Calculated properties

Task: estimate the rev-vdW-DF2 result for CuGaO2 (space group R3m).
Answer: unit cell volume (hexagonal axes, 24 atoms) 283.1 Å³

Task: estimate the SevenNet-0 (machine-learned potential) result for Hf₂O₈TiZr (space group #1).
Answer: unit cell volume 138.9 Å³, number of formula units Z 1 and volume per atom 11.58 Å³

Task: estimate the PET-OMat-S (machine-learned potential) result for AlCo₃Zr₂ (space group #166).
Answer: unit cell volume (hexagonal axes, 18 atoms) 259.2 Å³

Q: What does r2SCAN meta-GGA give for Co₅Ni (space group #38)?
A: The unit cell volume (12 atoms) is 127.3 Å³.

Task: estimate the r²SCANh result for PtSi39 (space group I-4).
Answer: unit cell volume (80 atoms) 1601 Å³

Task: estimate the SevenNet-l3i5 (machine-learned potential) result for Al₂O₅Zn₂ (space group #194).
Answer: unit cell volume (Z = 2) 190.3 Å³

Q: What does rVV10 give for C₄H₅NO₄Se (space group #2)?
A: The unit cell volume is 315.3 Å³, the number of atoms in the cell is 30 and the volume per atom is 10.51 Å³.

Task: estimate the SCAN+rVV10 result for MnPt₂Zr (space group #123).
Answer: unit cell volume (Z = 1) 62.09 Å³

Q: What does SG4 give for Y2InC (space group R-3m)?
A: The unit cell volume (hexagonal axes, Z = 3) is 264.9 Å³.

Task: estimate the DFT (PBE) result for Ag₃H₄LiNi₂ (space group #38).
Answer: unit cell volume (20 atoms) 207.4 Å³ and volume per atom 10.37 Å³

Q: What does r²SCAN+U give for F₄ORhV (space group #7)?
A: The unit cell volume is 322.8 Å³, the number of formula units Z is 4 and the volume per atom is 11.53 Å³.

Task: estimate the optB86b-vdW result for Si (space group Ia-3).
Answer: unit cell volume (16 atoms) 293.7 Å³ and volume per atom 18.36 Å³

Q: What does r2SCAN meta-GGA give for Bi₆PrTe (space group #129)?
A: The unit cell volume (16 atoms) is 538.2 Å³.

Task: estimate the PET-MAD-S 1.6 (machine-learned potential) result for AuCuLi (space group #74).
Answer: unit cell volume 190.7 Å³ and number of formula units Z 4

Task: estimate the DFT-LDA result for BiSbSnTe₄ (space group #160).
Answer: unit cell volume (hexagonal axes) 667.4 Å³ and number of formula units Z 3

Q: What does r²SCAN+rVV10 give for Nd₄O₄Se₃ (space group #38)?
A: The unit cell volume (22 atoms) is 436.3 Å³ and the volume per atom is 19.83 Å³.

Task: estimate the DFT (PBEsol) result for AgAlCuPt (space group #47).
Answer: unit cell volume 56.72 Å³, number of atoms in the cell 4 and volume per atom 14.18 Å³

Q: What does MACE-MPA-0 (machine-learned potential) give for La4Pd3PtP2As2O4 (space group Fmm2)?
A: The unit cell volume is 1153 Å³ and the number of atoms in the cell is 64.

Task: estimate the r2SCAN meta-GGA result for Bi₂Rb₂SSc₂ (space group #139).
Answer: unit cell volume 467.6 Å³ and number of atoms in the cell 14

Q: What does DFT (PBE) give for C₂O₆Sn (space group #21)?
A: The unit cell volume (18 atoms) is 222.3 Å³ and the volume per atom is 12.35 Å³.

Q: What does DFT (PBE) give for rocksalt scandium mononitride?
A: The unit cell volume is 92.02 Å³, the number of atoms in the cell is 8 and the volume per atom is 11.50 Å³.

Task: estimate the r²SCAN+SOC result for AlCaZn (space group #74).
Answer: unit cell volume 242.6 Å³ and number of formula units Z 4

Q: What does r2SCAN meta-GGA give for Au₂V₅Zr (space group #115)?
A: The unit cell volume is 122.8 Å³ and the number of atoms in the cell is 8.

Q: What does r2SCAN meta-GGA give for Ge₂IrTb (space group #71)?
A: The unit cell volume (Z = 8) is 607.0 Å³.

Q: What does DFT (PBE) give for EuNi₂Sb₂ (space group #139)?
A: The unit cell volume (10 atoms) is 209.2 Å³ and the volume per atom is 20.92 Å³.

Q: What does DFT (PBEsol) give for B₄FeNi₃ (space group #6)?
A: The unit cell volume is 62.27 Å³, the number of atoms in the cell is 8 and the volume per atom is 7.784 Å³.

Task: estimate the PET-MAD-S 1.6 (machine-learned potential) result for Mg4AuZn3 (space group R-3m).
Answer: unit cell volume (hexagonal axes) 414.6 Å³ and number of formula units Z 3

Q: What does r2SCAN meta-GGA give for YSe₂ (yttrium diselenide) (space group #71)?
A: The unit cell volume (Z = 4) is 309.7 Å³.

Q: What does DFT (PBEsol) give for Cs₂F₆Pd (space group #225)?
A: The unit cell volume (36 atoms) is 714.8 Å³ and the volume per atom is 19.85 Å³.

Task: estimate the rVV10 result for MoTaTe₄ (space group #10).
Answer: unit cell volume (6 atoms) 164.7 Å³ and volume per atom 27.45 Å³

Task: estimate the DFT-LDA result for CaF₆HgSr (space group #44).
Answer: unit cell volume 249.6 Å³, number of atoms in the cell 18 and volume per atom 13.87 Å³

Task: estimate the PBE+D4 result for GaK₂NaP₂ (space group #72).
Answer: unit cell volume (Z = 4) 606.6 Å³